Simulation summary

Q: What does PBEsol+DMFT give for CuAu-I-type MnPd (biaxial ε_∥ = +1%, (001) plane)?
A: The long-time d-shell moment in the paramagnet (maximum over sites) is 3.981 μB and the maximum short-time (τ = 0) d-shell moment is 4.061 μB.

Task: estimate the HSE06 + SOC result for PdS4Se2Ta2 (C2/m).
Answer: intrinsic carrier density at room temperature 1.7e+20 cm^-3, intrinsic carrier density at 600 K 2.2e+20 cm^-3 and intrinsic carrier density at 900 K 2.8e+20 cm^-3

Task: estimate the r2SCAN+rVV10 shifted to the HSE06 gap result for Cl6Hg3SnTe2 (C2/m).
Answer: refractive index along c* at a wavelength of 589 nm 2.27, index of refraction for b-polarized light (589 nm) 2.52 and refractive index at 589 nm for light polarized along a 2.83

Task: estimate the DFT-HSE06 result for the Y_Hf-Zr_Hf complex in polar orthorhombic hafnium oxide (Pca2_1).
Answer: charge-state transition level (0/+) referenced to the VBM 0.47 eV, charge-state transition level (0/+) under the CBM 5.62 eV, charge-state transition level (-/0) referenced to the VBM 0.57 eV and charge-state transition level (-/0) under the CBM 5.51 eV

Task: estimate the DFT-HSE06 result for CuF8InLi2 (Cmmm).
Answer: calculated E_g (direct) 3.62 eV

Q: What does DFT-HSE06 give for F3InTl(100) (I4/mmm) (6.5 Å thin film)?
A: The valence band maximum below the vacuum level is 5.75 eV.

Task: estimate the DFT-HSE06 result for Ag2S2Sr (I4_1/amd).
Answer: electronic dielectric constant 5.38, refractive index 2.32, birefringence Δn 0.015, normal-incidence reflectivity from ε_∞ 0.158 and clamped-ion polarisability 16.9 Å³ per formula unit

Q: What does r2SCAN+U give for Mg2MoO6Ta (R3) (600 K)?
A: The lattice contribution to the thermal conductivity parallel to a is 4.2 W/m·K, the LTC along the b-axis is 4.2 W/m·K and the lattice thermal conductivity along the c axis is 4.3 W/m·K.